First-principles data

Formula; Space group; Method; Density of states at the Fermi level with spin-orbit coupling [per eV per atom]
Ti4GeSbN2; P-6m2; DFT (r2SCAN); 0.80